GaSe2 (P1); r2SCAN+rVV10 shifted to the HSE06 gap; refractive index at 589 nm (at 42° from a) 2.76; refractive index at 589 nm (at 49° from c) 2.95; refractive index at 589 nm (at 42° from b) 4.10
ZnCoF5 (C2/c); r2SCAN+U shifted to the HSE06 gap; refractive index at 589 nm (along c) 1.55; refractive index at 589 nm (along b) 1.61; refractive index at 589 nm (perpendicular to the bc plane) 1.75
CaCuScTeSe2 (Cmcm); r2SCAN shifted to the HSE06 gap; refractive index at 589 nm (along a) 3.33; refractive index at 589 nm (along b) 3.14; refractive index at 589 nm (along c) 3.94
YFeF6 (C2/m); r2SCAN+U+rVV10 shifted to the HSE06 gap; refractive index at 589 nm (along b) 1.51; refractive index at 589 nm (at 34° from c) 1.56; refractive index at 589 nm (at 46° from a) 1.60
SnGeOF2 (C2/m); r2SCAN+rVV10 shifted to the HSE06 gap; refractive index at 589 nm (at 22° from a) 1.99; refractive index at 589 nm (along b) 2.06; refractive index at 589 nm (at 32° from c) 2.17
Na2YVF8 (Cmmm); r2SCAN+U shifted to the HSE06 gap; refractive index at 589 nm (along a) 1.47; refractive index at 589 nm (along b) 1.40; refractive index at 589 nm (along c) 1.44
SrF3 (Cmcm); r2SCAN shifted to the HSE06 gap; refractive index at 589 nm (along a) 1.47; refractive index at 589 nm (along b) 2.38; refractive index at 589 nm (along c) 1.87
Sn3PS4F3 (R3); r2SCAN shifted to the HSE06 gap; refractive index at 589 nm (across c) 2.20; refractive index at 589 nm (along c) 2.32
C8H4N8Tl2 (C2/c); r2SCAN+rVV10 shifted to the HSE06 gap; refractive index at 589 nm (along b) 1.85; refractive index at 589 nm (at 27° from a) 2.08; refractive index at 589 nm (at 54° from c) 2.40
CaMg2MoN4 (Pmn21); r2SCAN shifted to the HSE06 gap; refractive index at 589 nm (along a) 2.39; refractive index at 589 nm (along b) 2.37; refractive index at 589 nm (along c) 2.38
Tl2FeCrF6 (I4/mmm); r2SCAN+U shifted to the HSE06 gap; refractive index at 589 nm (across c) 1.84; refractive index at 589 nm (along c) 1.85
Bi2Cu5B4O14 (P-1); r2SCAN shifted to the HSE06 gap; refractive index at 589 nm (at 37° from a) 1.89; refractive index at 589 nm (at 48° from b) 2.01; refractive index at 589 nm (at 45° from c) 2.08